Calculated properties

SnGeO4 in No. 65 by r²SCAN → strongest infrared line 418 cm-1, strongest infrared line's intensity 1507 km/mol, total infrared intensity 4809 km/mol, highest polar longitudinal frequency 821 cm-1
Cr2CaSe4 in No. 10 by r2SCAN and HSE06 → strongest infrared line 236 cm-1, strongest infrared line's intensity 628 km/mol, total infrared intensity 1996 km/mol, highest polar longitudinal frequency 297 cm-1
BaV2(P2O7)2 in P-1 by r2SCAN+U and HSE06 → strongest infrared line 1069 cm-1, strongest infrared line's intensity 2813 km/mol, total infrared intensity 18949 km/mol, highest polar longitudinal frequency 1280 cm-1
Mo2Se3S in No. 187 by r2SCAN+rVV10 and r2SCAN → strongest infrared line 290 cm-1, strongest infrared line's intensity 127 km/mol, total infrared intensity 169 km/mol, highest polar longitudinal frequency 455 cm-1